First-principles data

compound, space group, functional, result
Cu5RuBr12, C2/m, r2SCAN+U+rVV10, volume of the unit cell (36 atoms) 871.9 Å³; volume per atom 24.22 Å³
K2VBr6, C2/m, vdW-DF2, unit cell volume (Z = 2) 579.0 Å³